Simulation summary

Meep, on r2SCAN run on monoclinic Fe8Co2Si (#12) finished: extinction ratio of the wire-grid polariser at a wavelength of 193 nm = 15.0 dB, WGP transmittance at 193 nm = 26 %
Meep, on r2SCAN with the gap of HSE06 run on trigonal CaAg2S2 (#164) finished: extinction ratio of the wire-grid polariser at a wavelength of 193 nm = 31.7 dB, WGP transmittance at 193 nm = 26 %
an index that was given by hand run on orthorhombic GeSb2O5 (#36), gap: HSE06, wavelength: 193, period: 100, width: 30, height: 150 (remark: with an index that was given by hand) finished: extinction ratio of the wire-grid polariser at a wavelength of 193 nm = 52.7 dB, WGP transmittance at 193 nm = 27 %, real part of the film's complex refractive index at 193 nm = 2.22, 193 nm k value of the film = 1.19
Meep, on r2SCAN run on tetragonal Ni6BeSi (#123) finished: extinction ratio of the wire-grid polariser at a wavelength of 193 nm = 19.3 dB, WGP transmittance at 193 nm = 28 %